Nb2TaMo (Cmm2, #35)
functional: PBEsol
frequency of the lowest Γ-point optical mode (negative values denote imaginary frequencies): 89.88 1/cm
λep: 0.608
electron mean free path at 300 K: 5.523 nm

CuInS2(101) [I-42d] deposited on RuAs2(010) [Pnnm], lattice match 2
functional: r²SCAN+rVV10 with HSE06 band edges
valence-band edge of CuInS2 above that of RuAs2: 0.211 eV
conduction-band edge of CuInS2 above that of RuAs2: 0.401 eV

amorphous Sb27Ge7Te66
functional: r²SCAN+rVV10
remark: a learned potential made the glass; its conductivities tend to be high
glass-limit thermal conductivity at 300 K from Cahill's formula: 0.23 W/m·K
glass-limit thermal conductivity from Cahill's formula for T ≫ ΘD: 0.23 W/m·K
longitudinal wave velocity: 2.18 km s⁻¹
transverse speed of sound: 1.14 km s⁻¹

lanthanum dibromide (LaBr2), S-on-Br substitution (S_Br) in a sheet, 1 in 24
functional: WC
remark: doubtful: the cells may differ in a second way, such as a distortion that only some of them made, so their differences needn't come from the stated change
vacuum work function: 4.01 eV

Ta3W2Mo3 (Immm)
functional: LDA
average DOS within approximately ±0.2 eV of the Fermi level: 0.463 states/eV per atom

SrAu2In2 (Pnma, #62)
functional: r2SCAN
C44: 27.8 GPa
C55: 17.1 GPa
C66: 17.3 GPa

La5RhAg4 (P4/mmm)
functional: r2SCAN
density: 7.65 g cm⁻³

Pd2In3Sn (Pn-3m), (111) surface
functional: r2SCAN
specific surface energy: 0.81 J/m²